crystal; space group; system; functional; remark; result
Sr2TiO(PO4)2; Cc; La on Sr's site, site 4a at 0 0.38 0.5, in the growth that favours it most; r²SCAN with HSE06 band edges; further charges may be stable; "E_f(q = +1, EF = E_VBM) -3.38 eV; E_f(q = 0, EF = E_VBM) 0.11 eV"
Sn7TiO16; No. 71; Va_Sn center, site 4i at 0 0 0.25; r²SCAN with HSE06 band edges; -; zero-phonon energy for hole capture at a centre of charge -1 1.80 eV
Cr4SrN4; No. 87; j: 0.64, double counting: fixed, bands: r2scan, kelvin: 600; r²SCAN+DMFT at 600 K with J = 0.64 eV and a fixed double counting; -; magnetic-ion contribution to the states at the poorer edge of the DMFT gap (0 if there is no gap or a wide band sets it) 0.00 %
Zn8Ni4Ca; No. 139; -; r2SCAN meta-GGA; -; "optical dielectric constant (real part, 633 nm) -2.7; dielectric loss factor ε″ at 633 nm wavelength 16"